First-principles data

[r²SCAN] InGa2TeSe2, ultrathin sheet, +3% in-plane uniaxial strain perpendicular to the shortest lattice vector: hole mass (harmonic mean over directions) = 0.256 m_e, energy relative to the unstrained cell = 5.310 meV/atom, uniaxial stress, positive in tension = 1.718 N/m
[r²SCAN+rVV10] CaLaGa2 [Amm2]: volume = 26.9 Å³ per atom
[r²SCAN with HSE06 band edges] Y3CuGeSe7 [P63, hexagonal], Y vacancy (remark: further charges may be stable): transition level above valence band (+1/-2) = 0.46 eV, transition level below conduction band (+1/-2) = 1.60 eV, transition level above valence band (-2/-3) = 1.02 eV, transition level below conduction band (-2/-3) = 1.04 eV
[r²SCAN] NbPO5 [P4/nmm], +1.6% biaxial strain in the (100) plane: lowest optical phonon at the zone centre (negative if imaginary) = 52.53 cm⁻¹